Calculated properties

rhombohedral NaCa₂P (space group R3̄m); HSE06; conventional cell volume (hexagonal axes): 436.2 Å³; number of formula units Z: 3; volume per atom: 36.35 Å³
cubic ReSTe (space group F4̄3m); HISS; conventional cell volume (48 atoms): 1011 Å³
tetragonal FeNi₉Zn₂ (space group P4/mmm); r²SCAN; unit cell volume (Z = 1): 131.8 Å³
L12 TaIr3 (space group Pm-3m); PBEsol; conventional cell volume (Z = 1): 58.55 Å³; volume per atom: 14.64 Å³